Computed values

Y3AuS6 [P-1], at 600 K | r2SCAN | 100 × F_cubic/F_harmonic at classical thermal displacements 25 | percent of heat-carrying phonon scattering due to four-phonon processes 10 | percentage contribution of tunneling to thermal conductivity 12
Ca(PF6)F [#2], T/K = 300 | r2SCAN | 100 × F_cubic/F_harmonic at classical thermal displacements 13
O3-type NaCrS2 [#166], T/K = 300 | r2SCAN | 100 × F_cubic/F_harmonic at classical thermal displacements 17 | percent of heat-carrying phonon scattering due to four-phonon processes 14 | percentage contribution of tunneling to thermal conductivity 2
cesium vanadium nitride (CsVN2) [#227], T/K = 600 | r2SCAN | 100 × F_cubic/F_harmonic at classical thermal displacements 21 | percent of heat-carrying phonon scattering due to four-phonon processes 27 | percentage contribution of tunneling to thermal conductivity 26
alpha-GaGeTe, T/K = 600 | r2SCAN+rVV10 | 100 × F_cubic/F_harmonic at classical thermal displacements 23 | percent of heat-carrying phonon scattering due to four-phonon processes 16 | percentage contribution of tunneling to thermal conductivity 1
open-framework Si (Si24), T/K = 600 | r2SCAN | 100 × F_cubic/F_harmonic at classical thermal displacements 20 | percent of heat-carrying phonon scattering due to four-phonon processes 11 | percentage contribution of tunneling to thermal conductivity 1
barium yttrium silver oxide (BaYAgO3) [#11], T/K = 300 | r2SCAN | 100 × F_cubic/F_harmonic at classical thermal displacements 19 | percent of heat-carrying phonon scattering due to four-phonon processes 10 | percentage contribution of tunneling to thermal conductivity 7
Mg-Ti-Ir compound MgTiIr2 [#225], T/K = 300 | r2SCAN | 100 × F_cubic/F_harmonic at classical thermal displacements 10 | percent of heat-carrying phonon scattering due to four-phonon processes 5 | percentage contribution of tunneling to thermal conductivity 0.00
zinc sulfide (ZnS) [#186], T/K = 600 | r2SCAN | 100 × F_cubic/F_harmonic at classical thermal displacements 28 | percent of heat-carrying phonon scattering due to four-phonon processes 31 | percentage contribution of tunneling to thermal conductivity 5